{"formula": "GeSi4H2", "sg": "P3m1", "xc": "r2SCAN+D4", "unit cell volume [Å³]": 252.7, "number of atoms in the cell": 14}
{"formula": "Hf-Mn-Co-Sn compound HfMnCoSn", "sg": "No. 216", "xc": "PET-OMat-S (machine-learned potential)", "unit cell volume (Z = 4) [Å³]": 242.5}